| Compound | Symmetry | Theory | Magnetic moment per formula unit [μB] |
|---|---|---|---|
| cubic Rb3Ga4SbBr12 | I23 | r2SCAN+rVV10 | 0.00 |
| tetragonal Mg2FeZnGe2 | P4/nmm | r²SCAN | 0.00 |
| orthorhombic Na2CuAs | Cmcm | r²SCAN | 0.00 |
| orthorhombic TaSbO4 | Pna21 | r²SCAN | 0.00 |